| Compound | Space group | System | Functional | Remark | Result |
|---|---|---|---|---|---|
| Ca3Cu2Zn2P4 | P-3m1 | - | r²SCAN | - | ε∞ 10.6; ionic permittivity 7.42; refractive index n 3.25; birefringence 0.256; sub-bandgap reflectance 0.281; electronic polarisability 37.2 Å³ per formula unit |
| Ge4Se3S | P-1 | Ti_Ge, lattice site 2i, frac. coords [0.24, 0.62, 0.62] | HSE06 | further charges may be stable | (+1/0) charge transition level above the VBM 0.62 eV; (+1/0) charge transition level below the CBM 0.85 eV; (0/-2) charge transition level above the VBM 1.41 eV; (0/-2) charge transition level below the CBM 0.06 eV |
| Ca2AlTaO6 | P21/c | - | r²SCAN | - | shear modulus 113 GPa; E 283 GPa |
| CuAsSe2 | Pna21 | - | r2SCAN shifted to the HSE06 gap | - | computed blueshift of the absorption onset from the bandgap 0.14 eV; direct absorption edge (α = 10 μm⁻¹) 1.22 eV; direct absorption coefficient at 589 nm 46 per μm; photovoltaic efficiency limit of a 0.5 μm film from direct optical transitions 18.0 % |
| SrCaNi(PO4)2 | P-1 | - | r2SCAN+U | - | elastic stiffness C45 -0.6 GPa; elastic stiffness C46 -1.8 GPa; elastic stiffness C56 5.8 GPa |
| BaMgBiSb | I4/mmm | - | r2SCAN+rVV10 | - | Bader volume averaged over Ba sites 29.2 Å3; Bader volume averaged over Mg sites 7.8 Å3; Bader volume averaged over Bi sites 55.4 Å3; Bader volume averaged over Sb sites 39.4 Å3 |
| glassy 75.3HfO2-12.4Al2O3-12.4TiO2 (mol%) | - | - | r2SCAN+rVV10 | a learned potential made the glass | harmonic phonon specific heat at 100 K 0.127 J/(g K); harmonic phonon specific heat at 150 K 0.196 J/(g K); harmonic phonon specific heat at 200 K 0.252 J/(g K); harmonic phonon specific heat at 250 K 0.295 J/(g K); harmonic phonon specific heat at 300 K 0.327 J/(g K); harmonic phonon specific heat at 400 K 0.370 J/(g K) |
| Ca5Si2N6 | C2/m | Fe on Ca's site, site 4i at 0.09 0 0.71 | r2SCAN with HSE06 band edges | - | (-1/-2) charge transition level above the VBM 3.64 eV |
| cobalt digermanide | Cmce | biaxial ε∥ = +0.75%, (001) plane | GGA-PBEsol | - | N(E) within ~0.4 eV of EF 0.456 states/eV per atom; elastic strain energy 1.324 meV per atom; mean biaxial stress (tension positive) 2.021 GPa |
| Ru2CuAl | Pmmm | - | PET-OMAD-S (machine-learned potential) | - | lowest zone-center optical phonon frequency (negative if imaginary) 144.0 cm-1 |
| Y2Ni6Ga | C2/m | - | r²SCAN | - | Bader volume averaged over Y sites 14.3 Å3; Bader volume averaged over Ni sites 14.4 Å3; Bader volume averaged over Ga sites 14.9 Å3 |
| Nb2AuB2 | Cmmm | - | GGA-PBEsol | - | lowest zone-center optical phonon frequency (negative if imaginary) 104.2 cm-1 |